Calculated properties

formula & functional & remark & result \\
\hline
V (110) deposited on rutile-type TiO₂ (101) & r²SCAN+rVV10 & this method failed a lab check: a work of adhesion's change between two substrates & work of separation 3.32 J/m²; work of adhesion (at most twice the metal's surface energy) 3.32 J/m²; contact angle 82.3 degrees \\
hexagonal Sm (0001) deposited on cubic BaF₂ (110), coincidence cell 3 & r²SCAN+rVV10 & this method failed a lab check: work of separation & work of separation 0.709 J/m² \\
cubic V (100) deposited on orthorhombic ZrSi₂ (021) & r²SCAN+rVV10 & - & work of separation 4.02 J/m²; shortest distance across 2.31 Å; contact potential -1.13 eV \\
cubic PbS (100) deposited on orthorhombic SrHfO₃ (101), coincidence cell 2 & r²SCAN+rVV10 & - & work of separation 1.39 J/m²; shortest distance across 2.62 Å; interface dipole 0.334 eV \\
P61 In2Se3(10-10) on Pmn21 Ag3PS4(010) & r²SCAN+rVV10 & - & work of separation 0.382 J/m²; shortest distance across 2.60 Å; interface dipole -0.140 eV \\
rhombohedral TlErS₂ (0001) deposited on hexagonal CdS (101̄0) & r²SCAN+rVV10 & - & work of separation 0.239 J/m²; shortest distance across 3.07 Å; interface dipole -0.556 eV \\
TiAl(101) on BaF2(110) (fluorite structure) & r²SCAN+rVV10 & this method failed a lab check: a work of adhesion's change between two substrates & work of separation 0.66 J/m²; work of adhesion (at most twice the metal's surface energy) 0.66 J/m²; contact angle 133 degrees \\
cubic ThN (110) deposited on cubic Nb₃Al₂C (110), coincidence cell 2 & r²SCAN+rVV10 & - & work of separation 3.28 J/m²; shortest distance across 1.91 Å; contact potential -1.37 eV \\
tetragonal Si₃Ge (112) [diamond structure (110)] deposited on tetragonal ZnSnP₂ (110), coincidence cell 3 & r²SCAN+rVV10 & - & work of separation 2.47 J/m²; shortest distance across 2.27 Å; interface dipole 0.11 eV \\
Mo(110) on TaN-ended TaN(11−21) (ε-TaN structure) & r²SCAN+rVV10 & - & work of separation 3.63 J/m²; work of adhesion (at most twice the metal's surface energy) 3.63 J/m²; contact angle 86 degrees; spacing 2.02 Å \\
tetragonal CuAlSe₂ (101) deposited on hexagonal BaAgSb (101̄0) & r²SCAN+rVV10 & - & work of separation 0.55 J/m²; shortest distance across 2.54 Å; interface dipole 0.51 eV \\
orthorhombic YSi (010) deposited on cubic HoTl (110), coincidence cell 3 & r²SCAN+rVV10 & - & work of separation 1.71 J/m²; shortest distance across 3.06 Å; contact potential -1.31 eV \\
monoclinic Ga₂Se₃ (010) deposited on cubic ScNiSb (110) & r²SCAN+rVV10 & - & work of separation 1.35 J/m²; shortest distance across 2.24 Å; interface dipole 0.706 eV \\
P42/mnm SnO2(100) on P21/c LaTaO4(100) & r²SCAN+rVV10 & - & work of separation 0.790 J/m²; shortest distance across 2.36 Å; interface dipole 1.85 eV \\
trigonal CaMg₂N₂ (0001) deposited on rhombohedral CrGeTe₃ (0001) & r²SCAN+rVV10 & - & work of separation 0.590 J/m²; shortest distance across 3.09 Å; interface dipole -1.55 eV \\
orthorhombic Ag₂SO₄ (001) deposited on tetragonal AuBr (001) & r²SCAN+rVV10 & - & work of separation 0.27 J/m²; shortest distance across 2.89 Å; interface dipole 0.52 eV \\
cubic GeTe (100) deposited on tetragonal BiOI (001) & r²SCAN+rVV10 & - & work of separation 0.38 J/m²; shortest distance across 3.53 Å \\
Im-3m Li(100) on Pm-3m TmAu(100), fit 4 & r²SCAN+rVV10 & - & work of separation 2.28 J/m²; shortest distance across 2.76 Å; contact potential -1.50 eV \\
cubic SrO (100) deposited on cubic AlSb (110) & r²SCAN+rVV10 & - & work of separation 0.76 J/m²; shortest distance across 1.79 Å; interface dipole -3.12 eV \\
orthorhombic NaMgF₃ (001) deposited on trigonal CaMg₂Bi₂ (011̄1), coincidence cell 2 & r²SCAN+rVV10 & - & work of separation 0.761 J/m²; shortest distance across 1.96 Å; interface dipole -2.24 eV \\
monoclinic Ba₂ZnO₃ (001) deposited on cubic InP (100), coincidence cell 2 & r²SCAN+rVV10 & - & work of separation 0.983 J/m²; shortest distance across 2.08 Å; interface dipole -2.17 eV \\
I4/mmm TiAl3(101) on P21/m V2O5(001) & r²SCAN+rVV10 & this method failed a lab check: work of separation & work of separation 3.54 J/m² \\
Pm-3m NdZn(110) on C2/m Ni3Sn4(001) & r²SCAN+rVV10 & - & work of separation 2.29 J/m²; shortest distance across 2.44 Å; contact potential -1.10 eV \\
orthorhombic CaPtO₃ (010) deposited on orthorhombic GeSe (100) & r²SCAN+rVV10 & - & work of separation 1.19 J/m²; shortest distance across 1.87 Å; interface dipole -3.21 eV \\
SnSe (010) (Cmcm) deposited on tetragonal Cu₂CdSiTe₄ (001) & r²SCAN+rVV10 & - & work of separation 0.478 J/m²; shortest distance across 2.61 Å; interface dipole -0.277 eV \\
orthorhombic MoO₃ (100) deposited on cubic VFeSb (110) & r²SCAN+rVV10 & - & work of separation 1.68 J/m²; shortest distance across 1.82 Å; interface dipole 2.14 eV \\
R-3m KErTe2(0001) on P63mc CdSe(0001)A & r²SCAN+rVV10 & - & work of separation 0.603 J/m²; shortest distance across 3.01 Å; interface dipole -3.24 eV \\
cubic AcH₂ (110) deposited on hexagonal WC (101̄0) & r²SCAN+rVV10 & - & work of separation 2.17 J/m²; shortest distance across 2.52 Å; contact potential -3.62 eV \\
Pm-3m BaZrO3(110) on P42/nmc ZrO2(100), fit 2 & r²SCAN+rVV10 & - & work of separation 1.96 J/m²; shortest distance across 2.01 Å; interface dipole -0.0577 eV \\
cubic TmMg (100) deposited on hexagonal WC (101̄1) & r²SCAN+rVV10 & - & work of separation 4.06 J/m²; shortest distance across 2.41 Å; contact potential -1.06 eV \\
cubic Au (111) deposited on trigonal Sm₂O₂S (0001) & r²SCAN+rVV10 & this method failed a lab check: work of separation & work of separation 0.859 J/m² \\
cubic Al (111) deposited on cubic YB₆ (111) & r²SCAN+rVV10 & - & work of separation 1.46 J/m²; shortest distance across 2.22 Å; contact potential -0.172 eV \\